With r²SCAN+U, we obtain for As1 Na1 Ni1 O4 (space group R-3, #148) a Cv (T = 50 K) of 26.6 J/(mol K), a Cv (T = 100 K) of 63.0 J/(mol K), a Cv (T = 200 K) of 108.5 J/(mol K), a Cv (T = 298 K) of 132.3 J/(mol K), a Cv (T = 600 K) of 160.3 J/(mol K) and a Cv (T = 1000 K) of 168.7 J/(mol K).
With r²SCAN, we obtain for Ga2 Ni9 V1 (space group P4/mmm, #123) an energy above the hull (EAH) of 0.0 meV/atom, a cohesive energy (E_coh) of 4.63 eV per atom, a N(EF) of 0.53 per eV per atom, a band value of the electronic specific heat coefficient of 15.1 mJ/(mol K²) and a calculated density of 9.07 g cm⁻³.
With r²SCAN, we obtain for Fe1 Ir2 Rh1 (space group Pmm2, #25) an energy above the hull (EAH) of 53 meV/atom, a cohesive energy (E_coh) of 6.16 eV per atom, a N(EF) of 0.92 per eV per atom, a band value of the electronic specific heat coefficient of 8.64 mJ/(mol K²), a calculated density of 16.5 g cm⁻³ and a formation energy per atom including spin-orbit coupling of -0.082 eV per atom.
Calculations on Al4 Ca1 La1 Ni2 (space group Amm2, #38) with r²SCAN yield an energy above the hull (EAH) of 19 meV/atom, a cohesive energy (E_coh) of 4.26 eV per atom, a N(EF) of 0.59 per eV per atom, a band value of the electronic specific heat coefficient of 11.20 mJ/(mol K²) and a calculated density of 4.34 g cm⁻³.
With r²SCAN+rVV10, we obtain for amorphous Si52N34H14 at 2.393 g/cm³ (remark: a learned potential made the glass) a vibrational entropy at 300 K of 1.48 k_B per atom and an E_ZPE of 112 meV/atom.
With PBEsol+DMFT, we obtain for TaMoN (space group Cm) a linear specific heat coefficient γ of 5.205 mJ/(mol K²).
Experiment gives TlI (Cmcm) a heat capacity of 52.51 J/(mol K) (298 K). With a learned potential, harmonic, at constant volume, without any electrons' part, on a structure that the potential relaxed and DFT didn't, we obtain for NaCl-type thallium(I) iodide (TlI) a MLIP harmonic CV(298 K) of 49.6 J/(mol K).
Calculations on Bi1 Se5 Sn1 Sr2 (space group Cmc2_1, #36) with r²SCAN+rVV10 yield an energy above the hull (EAH) of 60 meV/atom, a cohesive energy (E_coh) of 3.85 eV per atom, a N(EF) of 0.16 per eV per atom, a band value of the electronic specific heat coefficient of 3.33 mJ/(mol K²), a calculated density of 5.77 g cm⁻³ and a formation energy per atom including spin-orbit coupling of -1.226 eV per atom.
Calculations on Ca2 La1 O6 Ta1 (space group Pc, #7) with a learned potential, harmonic, at constant volume, without any electrons' part, on a structure that the potential relaxed and DFT didn't yield a MLIP harmonic CV(298 K) of 199 J/(mol K).
Calculations on Cu1 Hf2 Ir1 (space group Fm-3m, #225) with r²SCAN yield an energy above the hull (EAH) of 61 meV/atom, a cohesive energy (E_coh) of 6.54 eV per atom, a N(EF) of 0.65 per eV per atom, a band value of the electronic specific heat coefficient of 6.16 mJ/(mol K²), a calculated density of 14.84 g cm⁻³ and a formation energy per atom including spin-orbit coupling of -0.613 eV per atom.
With PBEsol+DMFT, we obtain for Fe3CoB4 (space group Cm) a linear specific heat coefficient γ of 42.744 mJ/(mol K²).
Experimentally, Mn2 S4 Sn1 (tetragonal) has a density of 4.15 g/cm³ (calculated from X-ray cell). With r²SCAN, we obtain for Mn2 S4 Sn1 (space group Fd-3m, #227) an energy above the hull (EAH) of 51 meV/atom, a cohesive energy (E_coh) of 3.88 eV per atom, a N(EF) of 0.04 per eV per atom, a band value of the electronic specific heat coefficient of 0.70 mJ/(mol K²), a calculated density of 4.02 g cm⁻³ and a formation energy per atom including spin-orbit coupling of -0.798 eV per atom.
Calculations on TiW7 (space group P4/mmm) with r²SCAN yield a vibrational entropy at 50 K of 15.2 J/(mol K), a vibrational entropy at 100 K of 71.2 J/(mol K), a vibrational entropy at 200 K of 174.4 J/(mol K), a vibrational entropy at 298 K of 247.2 J/(mol K), a vibrational entropy at 600 K of 381.6 J/(mol K) and a vibrational entropy at 1000 K of 482.4 J/(mol K).
Calculations on Au1 Ga2 In1 (space group R3m, #160) with r²SCAN yield an energy above the hull (EAH) of 134 meV/atom, a cohesive energy (E_coh) of 2.94 eV per atom, a N(EF) of 0.32 per eV per atom, a band value of the electronic specific heat coefficient of 3.04 mJ/(mol K²), a calculated density of 8.84 g cm⁻³ and a formation energy per atom including spin-orbit coupling of -0.077 eV per atom.
Calculations on Ag1 Ba1 Ge2 Zn1 (space group I-4m2, #119) with r²SCAN yield an energy above the hull (EAH) of 10 meV/atom, a cohesive energy (E_coh) of 3.23 eV per atom, a N(EF) of 0.29 per eV per atom, a band value of the electronic specific heat coefficient of 3.40 mJ/(mol K²) and a calculated density of 6.78 g cm⁻³.
With r²SCAN, we obtain for Pt3 W1 (space group Pmmn, #59) an energy above the hull (EAH) of 15 meV/atom, a cohesive energy (E_coh) of 6.54 eV per atom, a N(EF) of 0.60 per eV per atom, a band value of the electronic specific heat coefficient of 5.64 mJ/(mol K²), a calculated density of 20.98 g cm⁻³ and a formation energy per atom including spin-orbit coupling of -0.262 eV per atom.
With r²SCAN, we obtain for BaAl2 (space group Imma) an energy above the hull (EAH) of 8 meV/atom, a cohesive energy (E_coh) of 3.36 eV per atom, a N(EF) of 0.11 per eV per atom, a band value of the electronic specific heat coefficient of 0.78 mJ/(mol K²) and a calculated density of 3.89 g cm⁻³.
Calculations on Sr2CaLaPt (space group P4/mmm) with r²SCAN yield an energy above the hull (EAH) of 92 meV/atom, a cohesive energy (E_coh) of 3.50 eV per atom, a N(EF) of 0.70 per eV per atom, a band value of the electronic specific heat coefficient of 8.25 mJ/(mol K²), a calculated density of 4.36 g cm⁻³ and a formation energy per atom including spin-orbit coupling of -0.423 eV per atom.
Calculations on Be1 Te4 Zn3 (space group P-43m, #215) with r²SCAN+rVV10 yield a Cv (T = 50 K) of 73.6 J/(mol K), a Cv (T = 100 K) of 132.8 J/(mol K), a Cv (T = 200 K) of 173.6 J/(mol K), a Cv (T = 298 K) of 186.4 J/(mol K), a Cv (T = 600 K) of 196.0 J/(mol K) and a Cv (T = 1000 K) of 198.4 J/(mol K).
With r²SCAN+rVV10, we obtain for a-GeSbSe (atomic ratio Ge:Sb:Se = 18:6:76) (remark: a learned potential made the glass) a vibrational entropy at 300 K of 5.05 k_B per atom and an E_ZPE of 26.6 meV/atom.
Calculations on Al2 B2 O7 Sr1 (space group R-3c, #167) with r²SCAN yield a Cv (T = 50 K) of 35 J/(mol K), a Cv (T = 100 K) of 79 J/(mol K), a Cv (T = 200 K) of 143 J/(mol K), a Cv (T = 298 K) of 185 J/(mol K), a Cv (T = 600 K) of 251 J/(mol K) and a Cv (T = 1000 K) of 278 J/(mol K).
Calculations on Ag2 Au4 Sn3 (space group C2/m, #12) with r²SCAN yield an energy above the hull (EAH) of 88 meV/atom, a cohesive energy (E_coh) of 3.27 eV per atom, a N(EF) of 0.32 per eV per atom, a band value of the electronic specific heat coefficient of 6.84 mJ/(mol K²), a calculated density of 11.26 g cm⁻³ and a formation energy per atom including spin-orbit coupling of -0.014 eV per atom.
With r²SCAN, we obtain for stoichiometric AuSn2 a relative formation volume of 1.76 %, a heat of formation (ΔH_form) of -49.5 kJ/mol and an E_hull (compound itself excluded from the hull) of -12.3 kJ/mol.
With r²SCAN, we obtain for La3 Pd2 Pt7 (space group R-3m, #166) an energy above the hull (EAH) of 0.0 meV/atom, a cohesive energy (E_coh) of 5.98 eV per atom, a N(EF) of 0.69 per eV per atom, a band value of the electronic specific heat coefficient of 19.6 mJ/(mol K²), a calculated density of 14.31 g cm⁻³ and a formation energy per atom including spin-orbit coupling of -0.979 eV per atom.
Calculations on Cu1 W4 (space group I4/m, #87) with PBEsol+DMFT yield a linear specific heat coefficient γ of 9.430 mJ/(mol K²).
Calculations on Ba2MnSe3 (space group Pnma) with r²SCAN+rVV10 yield a vibrational entropy at 50 K of 37.8 J/(mol K), a vibrational entropy at 100 K of 103.2 J/(mol K), a vibrational entropy at 200 K of 193.2 J/(mol K), a vibrational entropy at 298 K of 250.2 J/(mol K), a vibrational entropy at 600 K of 353.4 J/(mol K) and a vibrational entropy at 1000 K of 429.6 J/(mol K).
With PBEsol+DMFT, we obtain for Co1 Ru6 (space group R-3m, #166) (P = 1.5 GPa) a linear specific heat coefficient γ of 42.966 mJ/(mol K²).
With r²SCAN, we obtain for Er2 Rh3 Si1 (space group R-3m, #166) an energy above the hull (EAH) of 10 meV/atom, a N(EF) of 0.49 per eV per atom, a band value of the electronic specific heat coefficient of 6.90 mJ/(mol K²) and a calculated density of 11.05 g cm⁻³.
With r²SCAN+rVV10, we obtain for Nb1 S8 Ta1 W2 (space group Pmm2, #25) an energy above the hull (EAH) of 15 meV/atom, a cohesive energy (E_coh) of 5.76 eV per atom, a N(EF) of 0.37 per eV per atom, a band value of the electronic specific heat coefficient of 10.4 mJ/(mol K²), a calculated density of 6.59 g cm⁻³ and a formation energy per atom including spin-orbit coupling of -1.042 eV per atom.
Calculations on O12 V1 W4 (space group Fmmm, #69) with r²SCAN+U yield an energy above the hull (EAH) of 98 meV/atom, a N(EF) of 0.07 per eV per atom, a band value of the electronic specific heat coefficient of 2.7 mJ/(mol K²), a calculated density of 7.83 g cm⁻³ and a Fermi-level density of states g(EF) in the presence of SOC of 0.07 per eV per atom.
With r²SCAN, we obtain for Ba2 Pd4 Sc1 Sn3 (space group P-4m2, #115) an energy above the hull (EAH) of 84 meV/atom, a cohesive energy (E_coh) of 4.20 eV per atom, a N(EF) of 0.53 per eV per atom, a band value of the electronic specific heat coefficient of 12.4 mJ/(mol K²), a calculated density of 7.51 g cm⁻³ and a formation energy per atom including spin-orbit coupling of -0.767 eV per atom.
With PBEsol+DMFT, we obtain for C1 Mn2 Si2 Ti2 (space group I4/mmm, #139) a linear specific heat coefficient γ of 34.839 mJ/(mol K²).